Crystal, Space group, System, Theory, Result
monoclinic ReMo2S5Te, "Cm, monoclinic", "Bi at the Te position (Bi_Te), 1 in 4", rVV10, electronic density of states near the Fermi level (within about 0.4 eV) 0.288 states/eV per atom
tetragonal Bi2PtLa, "P4/nmm, tetragonal", -, r2SCAN+rVV10, "ħω_p (intraband, unscreened) 4.53 eV; smallest principal value of unscreened ħω_p 3.03 eV; first (lowest) plasmon energy 12.22 eV; quasi-static Q_LSPR (−ε1/ε2) at 633 nm 0.33; solar absorptance αs (opaque) 40 %; daylight transmittance of a 10 nm film 37 %"
monoclinic C13H13Cl2NO, "P21, monoclinic", -, r2SCAN+rVV10, nearest-neighbour C–H distance 1.08 Å; closest C–C contact distance 1.33 Å; nearest-neighbour O–N distance 1.43 Å; nearest-neighbour C–Cl distance 1.74 Å
Ti4IrCu, P4/mmm, -, r2SCAN, volume 15.3 Å3/atom
Aurivillius-phase Ti5Bi4Ca2O18, -, -, r2SCAN, average Bader charge of Ca 1.61 e; average Bader charge of Bi 1.99 e; average Bader charge of Ti 2.32 e; average Bader charge of O -1.26 e
U2PuO6, Immm, -, r2SCAN+U, mean U Bader volume 16.0 Å³; mean Pu Bader volume 15.5 Å³; mean O Bader volume 12.4 Å³
orthorhombic UHgPb2O8, "Pmmm, orthorhombic", -, r2SCAN, density ρ 9.25 g cm⁻³; energy relative to competing phases 61 meV per atom; energy of cohesion 4.44 eV per atom
hexagonal BiZrHfSb, "P-6m2, hexagonal", -, r2SCAN+rVV10, shear modulus G 46.3 GPa; elastic modulus 120 GPa; Poisson's ratio σ 0.30; density ρ 9.92 g cm⁻³; modulus of hydrostatic compression 98.6 GPa; AU 2.0